Crystal, Symmetry, Case, Theory, Remark, Result
C₆H₄Cl₂N₂Ni, Pnma, -, r2SCAN+rVV10, -, pressure coefficient of the band gap dE_g/dP -103 meV/GPa; calculated dE_g/d ln V 2.08 eV; calculated derivative of the smallest direct gap with respect to ln V 0.61 eV; log-log slope of magnetic moment versus volume -0.02; K 20.2 GPa
YMgPt intermetallic, P-62m, -, DFT-r2SCAN, -, bulk elastic modulus 91 GPa
V₅Ga₄ intermetallic, P6₃/mcm, -, DFT-r2SCAN, -, C11 247 GPa; C12 66.2 GPa; C13 18.9 GPa; C33 236 GPa; C44 76.8 GPa
VPd2Cu, P4/mmm, -, DFT-HSE06, -, lowest ω_opt(Γ) (< 0 if imaginary) 102.1 cm^-1
non-crystalline Hf₁₃.₇Nb₉.₄Zr₅Ta₃.₁O₆₈.₈, -, -, r2SCAN with HSE06's shift, a learned potential made the glass, calculated optical band gap (Tauc) 4.401 eV; real part of the refractive index at 633 nm 2.151
Sb₂Te₅, Fdd2, -, r2SCAN0, doubtful: it relaxed to a cell whose proportions differ from the given one's by over 8%, V/N 45.1 Å³ per atom
Nb₈In intermetallic, Fmmm, -, SevenNet-l3i5 (machine-learned potential), -, E_f 0.06 eV/atom
cubic ZnSe (110)/cubic CaF₂ (110) interface, -, -, r2SCAN+rVV10 with HSE06 band edges, -, valence-band offset (ZnSe minus CaF₂) 4.75 eV; conduction-band offset (ZnSe minus CaF₂) -2.41 eV
Cd2Al, Cmmm, on the lattice of Zn2Al, HISS, -, electronic DOS in a window of about ±0.2 eV centered on the Fermi energy 0.239 states/eV per atom
potassium barium phosphide (KBaP), F-43m, -, RPA@r2SCAN, -, E_f -0.83 eV/atom
non-crystalline Ta₂₄.₃Hf₃.₂Ti₁.₈O₇₀.₇, -, -, r2SCAN with HSE06's shift, a learned potential made the glass, calculated optical band gap (Tauc) 4.597 eV; real part of the refractive index at 633 nm 2.099
C₁₄H₁₂Cl₂OS, P1, -, r2SCAN+rVV10, -, E_f -0.08 eV/atom
Ag₂SbSe₃, Cmc2₁, -, r2SCAN+rVV10, -, silver 4d density of states at the Fermi energy per eV per silver atom 0.31; antimony 5s density of states at the Fermi energy per eV per antimony atom 0.23; antimony 5p density of states at the Fermi energy per eV per antimony atom 0.16; selenium 4p density of states at the Fermi energy per eV per selenium atom 0.87
neptunium americium oxide (NpAm₆O₁₂), R-3, -, r2SCAN+U, -, mean atoms-in-molecules (AIM) basin volume for Np 15.8 Å^3; mean atoms-in-molecules (AIM) basin volume for Am 17.5 Å^3; mean atoms-in-molecules (AIM) basin volume for O 13.8 Å^3
cubic MgS (100) with a fcc Pt (100) overlayer, -, -, r2SCAN+rVV10, -, minimum interfacial distance 2.37 Å; interface dipole 2.29 eV
magnesium cadmium zinc sulfide (MgCdZnS₃), R3m, -, mBEEF, -, hole effective mass m_h* harmonically averaged over directions 0.603 m_0
thallium dysprosium indium iodide (Tl₂DyInI₆), R3, -, r2SCAN+rVV10, -, Dy–I nearest-neighbor distance 3.01 Å; In–I nearest-neighbor distance 3.34 Å; Tl–I nearest-neighbor distance 3.46 Å
lanthanum yttrium silicide (La₂YSi₂), P4/mbm, -, DFT-r2SCAN, -, Y–Si nearest-neighbor distance 3.02 Å; La–Si nearest-neighbor distance 3.07 Å
silver gold germanide (Ag₂Au₅Ge₂), P-1, -, DFT-r2SCAN, -, Ge 4p electron count per atom (filled states) 3.0; Ge 4p-band center vs. E_F (occupied states) -4.05 eV
Pm-3m RuAl(100) on I41/a SrAu2O4(101), -, -, r2SCAN+rVV10, this method failed a lab check: work of separation, work per unit area to separate the interface into two free surfaces 3.34 J/m²
ZrCu₂Zn intermetallic, Fm-3m, tin dissolved at low concentration, DFT-r2SCAN, it replaces Zn; with a chemical potential of -0.35 eV for the replaced atom, enthalpy of solution from the pure element -0.67 eV
zinc beryllium selenide (Zn₃BeSe₄), I-42m, -, DFT-r2SCAN, -, hull distance 10 meV per atom; energy of cohesion 3.15 eV/atom; mass per unit volume 5.10 g/cm3
GeS2, I-42d, "Co on Ge's site, in the growth that favours it most", r2SCAN with HSE06 band edges, -, E_form at the VBM (q = +2) 1.38 eV; E_form at the VBM (q = +1) 1.25 eV; E_form at the VBM (q = 0) 1.78 eV; E_form at the VBM (q = -1) 3.12 eV; E_form at the VBM (q = -2) 5.54 eV; E_form at the VBM (q = -3) 8.93 eV
YSeCl, Pmmn, -, r2SCAN+D3(BJ), -, V/N 28.5 Å³ per atom
MgBeZnSe3, P3m1, -, DFT-r2SCAN, -, lowest ω_opt(Γ) (< 0 if imaginary) 48.53 cm^-1; ε_∞ (isotropic average) 5.342; polarization-averaged long-wavelength refractive index 2.311; extraordinary minus ordinary refractive index -0.017
Nb₂Mn₄GeSi, P4/mmm, -, DFT-PBEsol, -, c13 159.2 GPa; c33 441.1 GPa; c44 82.72 GPa; largest local spin magnetic moment μ_spin 0.389 μ_B; ν_H 0.315; longitudinal sound velocity v_l (polycrystalline) 6.621 km/s
SrCoO₃ (strontium cobaltite), P6₃/mmc, -, r2SCAN+U shifted to the HSE06 gap, -, long-wavelength index of refraction 2.37; electronic part of the relative permittivity (ε_el) 5.60; index of refraction n for 589 nm light 2.56; zero-frequency electronic birefringence Δn(0) 0.308; birefringence Δn at 589 nm 0.404; absorption threshold for vertical transitions at α = 1 μm⁻¹ 2.72 eV
Tl2Pt3SnS6, P-3m1, -, DFT-r2SCAN, -, m_h* (ab plane) 2.6 m_0; hole eff. mass (c direction) 1.0 m_0
Sr2PdPtAl4, Amm2, -, DFT-r2SCAN, -, interband part of Im ε(ω) at a photon energy of 0.5 eV 54; interband part of Im ε(ω) at a photon energy of 0.75 eV 49; interband part of Im ε(ω) at a photon energy of 1 eV 25; interband part of Im ε(ω) at a photon energy of 1.25 eV 19; interband part of Im ε(ω) at a photon energy of 1.5 eV 15; interband part of Im ε(ω) at a photon energy of 2 eV 9.2
barium manganese germanide (BaMn₂Ge₂), I4/mmm, "(103) surface, terminated by Mn over Ge", DFT-r2SCAN, -, "surface relaxation Δz of the outer Mn atoms (relative to the slab center, outward positive) -0.27 Å"
TaPd₄Pt intermetallic, C2/m, -, DFT-r2SCAN, -, E_f -0.37 eV/atom
C12H12Cl2N2O3, P-1, -, r2SCAN+rVV10, -, electron density-of-states effective mass 17 m_0; N_C (300 K) 1.8e+21 per cm³; energy separation to the next conduction band 0.03 eV; hole effective mass 6.6 m_0; valence band DOS mass 7.7 m_0; valence band effective density of states N_v at 300 K 5.4e+20 per cm³